Simulation summary

a film of a-Hf0.9Zn0.1O1.38N0.35 on gallium nitride was studied in r2SCAN meta-GGA (remark: a learned potential made the glass), where its volumetric mass density of the gate dielectric equals 9.098 g/cm3 and its gate dielectric optical permittivity ε_opt equals 4.719. Within r2SCAN meta-GGA, amorphous B0.8Al0.2O1.5 on monolayer WS2 (remark: a learned potential made the glass; this method failed its lab check) is found to have a volumetric mass density of the gate dielectric of 1.843 g/cm3 and a gate dielectric optical permittivity ε_opt of 2.093.